Simulation summary

Al5P3Sb2 [No. 160]; DFT (PBEsol); cell volume (hexagonal axes): 710.6 Å³; number of atoms in the cell: 30; volume per atom: 23.69 Å³
CaYHf2N4 [No. 166]; r2SCAN meta-GGA; unit-cell volume (hexagonal axes): 309.4 Å³; number of formula units Z: 3
Cd2Zn2S3Se [Cm]; Stillinger-Weber (force field); volume of the conventional unit cell: 368.6 Å³; number of atoms in the cell: 16; volume per atom: 23.04 Å³
Mn3(AsO4)2 (manganese orthoarsenate) [No. 14]; r²SCAN+U; unit cell volume: 340.3 Å³; number of atoms in the cell: 26; volume per atom: 13.09 Å³
Cd4Pb2S3Se3 [P3m1]; PET-OMat-S (machine-learned potential); cell volume V: 373.2 Å³; number of formula units Z: 1
NaBaHfBiO6 [F-43m]; DFT (PBEsol); unit cell volume (Z = 4): 567.7 Å³; volume per atom: 14.19 Å³
TaNiCu2 [No. 123]; rev-vdW-DF2; cell volume V (Z = 1): 51.81 Å³
In2Ga2PSbAs2 [Pm]; r2SCAN meta-GGA; cell volume V: 210.7 Å³; number of formula units Z: 1; volume per atom: 26.34 Å³
LiMnO2 (lithium manganese dioxide) [No. 13]; SevenNet-0 (machine-learned potential); volume of the conventional unit cell (Z = 2): 77.77 Å³; volume per atom: 9.721 Å³
Mo3Ag [No. 71]; DFT (PBEsol); volume of the unit cell: 125.3 Å³; number of formula units Z: 2
VTi3Si8 [No. 38]; DFT (PBEsol); unit cell volume: 328.2 Å³; number of atoms in the cell: 24
TaP2 (tantalum diphosphide) [No. 12]; DFT (PBEsol); cell volume V: 186.7 Å³; number of formula units Z: 4